Computed values

C14H10O8 (C2/c); r2SCAN+rVV10 shifted to the HSE06 gap; n(589 nm) at 32° from c: 1.81; refractive index n along [010] at λ = 589 nm: 1.97; refractive index at 589 nm for light polarized at 14° to a: 2.51
In2Au8Ag (Immm, #71); DFT (r2SCAN); atomic volume: 19.0 Å³/atom
IrRh2La (R-3m, #166); DFT (r2SCAN); Fermi-level density of states: 0.89 per eV per atom
Ag2As2Se5 (C2/m, #12), temp. 300 K; r2SCAN+rVV10; 50% thermal conductivity accumulation frequency at 100 nm grain size: 41 cm⁻¹; 90% thermal conductivity accumulation frequency at 100 nm grain size: 156 cm⁻¹
AsPTe3 (Cm, #8); r2SCAN+D3(BJ); mean As–neighbor distance (3 nearest neighbors): 2.722 Å; mean P–neighbor distance (3 nearest neighbors): 2.659 Å
Ba2AsTaO6 (Fm-3m); DFT-PBEsol; reflectance at 589 nm: 22.19 %; n at 589 nm: 2.781; extinction coefficient κ (λ = 589 nm): 0.006; n at 193 nm: 1.780; extinction coefficient κ (λ = 193 nm): 1.416
Y3Mg2Ag (P4/mmm); DFT (r2SCAN); wavelength at the reflectance minimum: 450 nm; R_min at the reflectivity dip: 47 %
Cu2SrSiS4 (I-42m, #121); r2SCAN with spin–orbit coupling; valence-band spin splitting: 0.00 meV; SOC-induced conduction-band spin splitting: 0.00 meV
MnCo2 (Cmcm); DFT (r2SCAN); reflectivity (450 nm): 51 %; reflectivity (550 nm): 53 %; reflectivity (633 nm): 54 %; reflectivity (650 nm): 54 %
GaMg2LaSi (I4mm, #107); DFT (r2SCAN); CIE 1976 lightness: 77; a* value: 1; CIE b*: 0.00; C*_ab: 1
C14H12F2MgO6 (P21/c, #14); r2SCAN+rVV10; electron effective mass m* (in-plane): 6.7 m_e; DOS effective mass m_d* of the conduction band: 7.1 m_e; N_c at 300 K: 4.7e+20 cm⁻³; energy distance from the lowest conduction band to the next: 0.00 eV; valence-band hole effective mass: 37 m_e; in-plane hole effective mass m*_h,∥: 26 m_e
SrGa4 (101) (I4/mmm) on Re (10-10) (P63/mmc); r2SCAN+rVV10; work of separation (WoS): 3.41 J/m²; shortest nearest-neighbor distance across the interface: 2.57 Å; contact potential across the interface: -0.450 eV
W12SiB6 (Im-3, #204); DFT (r2SCAN); principal component of the electric field gradient at the tungsten site: 9.79 ×10²¹ V/m²; asymmetry parameter of the electric field gradient at W: 0.64; principal component of the electric field gradient at the silicon site: 0.00 ×10²¹ V/m²; principal component of the electric field gradient at the boron site: 0.66 ×10²¹ V/m²; asymmetry parameter of the electric field gradient at B: 0.10; absolute value of eQV_zz/h at the boron nucleus: 0.648 MHz
Ca3Cu2Ga4 (C2/m); DFT (r2SCAN); hyperbolic bandwidth: 0.00 eV; average imaginary part of the interband relative permittivity (800–2500 nm): 34
Pb2TeSe (R-3m, #166); hybrid DFT (HSE06); n-type Fermi surface complexity factor N_v*K* from HSE06: 3.6; m_e* (HSE06, lightest direction): 0.06 m_e; maximum eigenvalue of the electron effective mass tensor at the HSE06 level: 0.07 m_e; smallest HSE06-calculated vertical energy difference between the electron band and the next band near the CB edge: 1.4 eV; assured electron Fermi-surface complexity factor N_v*K* at the HSE06 level: 1.1; assured electron DOS mass m_de calculated with the HSE06 hybrid functional: 0.06 m_e
K4Be3O5 (C2/c); DFT (r2SCAN); bulk modulus: 52 GPa
TeO2 (Fdd2), +1% biaxial strain in the (001) plane; DFT (r2SCAN); E_strained − E_unstrained: 1.125 meV/atom; mean in-plane stress (negative in compression): 1.131 GPa
CaSn(BO3)2 (R-3), N on O's site, in the growth that favours it most; r2SCAN with HSE06 band edges; E_f(q = +3, E_F = E_VBM): 0.48 eV; E_f(q = +2, E_F = E_VBM): 0.31 eV; E_f(q = +1, E_F = E_VBM): 1.42 eV; E_f(q = 0, E_F = E_VBM): 2.94 eV; E_f(q = -1, E_F = E_VBM): 6.12 eV
CoCrV2 (P4/mmm, #123); DFT (r2SCAN); bulk modulus: 173 GPa
Co3Mg3Si8 (F-43m, #216); DFT (r2SCAN); minimum Co–Si interatomic distance: 2.27 Å; minimum Mg–Co interatomic distance: 2.70 Å; minimum Mg–Si interatomic distance: 2.87 Å
CrReB2 (Amm2, #38); DFT-PBEsol; average DOS within approximately ±0.2 eV of the Fermi level: 0.599 states/eV per atom; average Fermi velocity: 4.346 10⁵ m/s; G_Hill: 194.2 GPa; Young's modulus E in the Hill approximation: 492.0 GPa; ν (Hill average): 0.267; longitudinal sound velocity v_l (polycrystalline): 7.152 km/s
Pnma Sb2Se3(100) on Fm-3m CaSe(100); r2SCAN+rVV10; work of separation (WoS): 0.264 J/m²; shortest nearest-neighbor distance across the interface: 3.11 Å; interfacial dipole: 0.0947 eV
CuPt2Zr (P4/mmm, #123); DFT (r2SCAN); Fermi-level density of states g(E_F) in the presence of SOC: 0.25 per eV per atom; cohesive energy with SOC: 5.76 eV per atom
GaInSe3 (Cmc21, #36), 2D sheet, thickness 1 layer; r2SCAN+D3(BJ); energy of cleavage: 0.28 J/m²
AlCa3As3 (Pnma, #62); r2SCANh; ΔH_f: -1.29 eV per atom
SrLa3Se4 (Cmmm); r2SCAN+rVV10; Fermi-level density of states: 0.50 per eV per atom
Ga2ZnCo2 (P4/mbm, #127); DFT (r2SCAN); modulus of rigidity: 64.0 GPa; Young modulus: 167 GPa; ν: 0.31; crystallographic density D_x: 8.30 g cm⁻³; K: 143 GPa; A^U: 1.0
In4Co2Mn (P4/mmm, #123); DFT (r2SCAN); ΔH_f: 0.05 eV per atom
Sn3GaNb2 (Fdd2, #43), at the lattice parameters of Nb2Sn3Pb; DFT (r2SCAN); average DOS within approximately ±0.4 eV of the Fermi level: 0.477 states/eV per atom
Tl3NaRb4Br8 (R-3m, #166); r2SCAN+rVV10; occupation n_4p per Rb atom: 6.0; occupied Rb 4p band centre relative to the VBM: -9.54 eV; occupation n_6s per Tl atom: 2.0; occupied Tl 6s band centre relative to the VBM: -3.22 eV; occupation n_6p per Tl atom: 0.8; occupation n_4p per Br atom: 5.6
ZrBa6O8 (Fm-3m, #225), temp. 300 K; DFT (r2SCAN); heat-carrier mean free path (median): 9.3 nm; median phonon group velocity (heat-carrying modes): 2.5 km/s; median lifetime of heat-carrying phonons: 4.7 ps
Zn2Ag4Si2Se3S5 (P1, #1); DFT (r2SCAN); static dielectric constant κ: 8.9